Simulation summary

- orthorhombic W2NbSi6 in Fmmm: PBEsol wavenumber of the lowest-lying optical phonon at the Brillouin zone centre (negative if imaginary) 129.8 cm-1, electron-phonon coupling strength λ 0.213, electronic mean free path at room temperature 12.57 nm